Q: What does PBEsol+DMFT give for cubic HfFe2Al [Fm-3m] (under uniaxial strain of -1% in the [110] direction)?
A: The γ is 25.064 mJ/(mol K²).

Q: What does PBEsol+DMFT give for a two-dimensional structure of monoclinic PdV2Te6 [C2/m] (1 ML)?
A: The γ is 76.788 mJ/(mol K²).

Task: estimate the PBEsol+DMFT result for trigonal V2IrNi2Si4 [P3m1].
Answer: γ 39.393 mJ/(mol K²)

Task: estimate the PBEsol+DMFT result for orthorhombic CoPd [Pmma] ((001) biaxial strain, ε = +3%) (remark: doubtful: the run may have ended in a false, metastable or unconverged electronic or spin state).
Answer: γ 84.36 mJ/(mol K²)

Task: estimate the PBEsol+DMFT result for cubic MoZn3 [Pm-3m].
Answer: γ 2.788 mJ/(mol K²)

Task: estimate the PBEsol+DMFT result for cubic Y3TiO [Pm-3m].
Answer: γ 21.230 mJ/(mol K²)

Task: estimate the PBEsol+DMFT result for orthorhombic Co5Cu2 [Immm].
Answer: γ 126.00 mJ/(mol K²)

Task: estimate the PBEsol+DMFT result for Sc2TaFe2 [Cmmm].
Answer: γ 8.875 mJ/(mol K²)

Task: estimate the PBEsol+DMFT result for the (010) surface of PtNi2Ag3O6 [C2/m] (4.5 Å film).
Answer: γ 29.83 mJ/(mol K²)

Task: estimate the PBEsol+DMFT result for the (10-10) surface of Nb2RhAl3 [P63/mmc] (4.5 Å film).
Answer: γ 16.284 mJ/(mol K²)

Q: What does PBEsol+DMFT give for tetragonal NbPt2Al3 [P4/mmm]?
A: The γ is 6.228 mJ/(mol K²).

Task: estimate the PBEsol+DMFT result for T′-lanthanum cuprate (La2CuO4) [I4/mmm].
Answer: γ 2.702 mJ/(mol K²)

Task: estimate the PBEsol+DMFT result for triclinic HfZrVTe2Se4 [P1].
Answer: γ 54.846 mJ/(mol K²)

Q: What does PBEsol+DMFT give for trigonal Co8PtIr [P3m1]?
A: The γ is 168.8 mJ/(mol K²).

Q: What does PBEsol+DMFT give for ZrCo2Ge3 [I4/mmm]?
A: The γ is 8.214 mJ/(mol K²).

Q: What does PBEsol+DMFT give for cubic NbIr2Al [Fm-3m]?
A: The γ is 15.216 mJ/(mol K²).